- orthorhombic NpOsSi (Pnma): r2SCAN meta-GGA E_form -0.63 eV atom⁻¹
- tetragonal Ta12O11 (P4/mmm): r2SCAN meta-GGA bulk modulus 265 GPa
- tetragonal K2PdCl2F4 (I4/mmm): r2SCAN shifted to the HSE06 gap zero-frequency electronic refractive index 1.82, optical permittivity ε_opt 3.31, index of refraction n for 589 nm light 1.90, zero-frequency electronic birefringence Δn(0) 0.327, birefringence value (Δn) at λ = 589 nm 0.426, Abbe number (νd) 12
- monoclinic SrNiPuO6 (C2/c): HSE06 hybrid DFT theoretical bandgap 2.40 eV
- P63/mmc Co(0001) on R-3m CaCN2(01-12): r2SCAN+rVV10 with HSE06 band edges (remark: this method failed a lab check: a barrier's change between two metals on one substrate) n-type SBH 2.33 eV, p-type SBH 2.52 eV
- L10 PtHg: r2SCAN meta-GGA density of states at the Fermi level with spin-orbit coupling 0.25 per eV per atom
- La3RhO6 (R-3): r2SCAN meta-GGA nearest-neighbour Rh–O distance 2.09 Å, nearest-neighbour La–O distance 2.37 Å
- tetragonal Sr2Pt4P3 (I-4m2): r2SCAN meta-GGA bulk modulus 128 GPa